Computed values

Formula	Space group	Functional	Result
FeAl2Si	P63/mmc	WC	conventional cell volume 106.0 Å³; number of atoms in the cell 8
LaBi2	No. 65	MACE-MPA-0 (machine-learned potential)	conventional cell volume (12 atoms) 393.6 Å³